Simulation summary

formula	symmetry	system	theory	remark	top zone-centre optical mode [1/cm]
ordered CdS0.2Te0.8	R3m	-	PBEsol	without LO-TO splitting	265
Al2NiMo	Fm-3m	+3% biaxial strain parallel to (001)	HSE06	without LO-TO splitting	315
3R-Lu2CCl2	-	at a pressure of 1.5 GPa	HSE06+D3(BJ)	without LO-TO splitting	578
InAg2SrGe	Imm2	-	PBEsol	without LO-TO splitting	206